* Ti4PtNi3Si4 (space group #6): MACE-MPA-0 (machine-learned potential) conventional cell volume (12 atoms) 164.7 Å³